Calculated properties

compound; symmetry; method; result
CrTi2SiC4; P3m1; DFT-r2SCAN; "volume of the unit cell 94.92 Å³; number of atoms in the cell 8"
monoclinic K2BaCd2O4; C2/m; MACE-MPA-0+D3(BJ) (machine-learned potential); "volume of the unit cell (18 atoms) 366.2 Å³; volume per atom 20.34 Å³"
tetragonal YbHf2H7; I4mm; DFT-r2SCAN; volume of the unit cell (20 atoms) 171.0 Å³
CaSF; C2/m; PET-MAD-S 1.6 (machine-learned potential); "volume of the unit cell 213.4 Å³; number of atoms in the cell 12"